Calculated properties

Calculations on Ta3V2CN4 (space group P-6m2) with SCAN yield a unit-cell volume (Z = 1) of 100.1 Å³.